Calculations on Cd3Be5S4Se4 (space group P3m1, No. 156) (under an applied pressure of 8 GPa) with r2SCAN+D4 yield a mean electron effective mass of 0.33 electron masses.
Calculations on V2O2(AsO4) (space group P2_12_12_1, No. 19) with r2SCAN+U yield a mean electron effective mass of 5.50 electron masses.
Calculations on Ag2AlSbS4 (space group P1, No. 1) with DFT (r2SCAN) yield a mean electron effective mass of 0.84 electron masses.
With DFT (r2SCAN), we obtain for CdIn4P4S (space group R3m, No. 160) (+2% biaxial strain parallel to (0001), zero out-of-plane strain) a mean electron effective mass of 0.07 electron masses.
With r2SCAN+D4, we obtain for In8NP7 (space group P-4m2, No. 115) a mean electron effective mass of 0.05 electron masses.
Calculations on Na3VO4·3H2O (space group R3) with DFT (r2SCAN) yield a mean electron effective mass of 8.60 electron masses.
With DFT (r2SCAN), we obtain for Li4PoO4 (space group Cmcm, No. 63) a mean electron effective mass of 1.20 electron masses.
Calculations on the lithium calcium hafnium chloride Li2CaHfCl8 (space group P-1, No. 2) with r2SCAN+rVV10 yield a mean electron effective mass of 2.10 electron masses.
Calculations on the rubidium bismuth telluride RbBiTe2 (space group R-3m, No. 166) with DFT (r2SCAN) yield a mean electron effective mass of 0.17 electron masses.
With DFT (r2SCAN), we obtain for the lithium indium fluoride LiInF4 (space group Cmmm, No. 65) a mean electron effective mass of 0.60 electron masses.
Calculations on KNaAg2Se2 (space group P-3m1) with DFT (r2SCAN) yield a mean electron effective mass of 0.08 electron masses.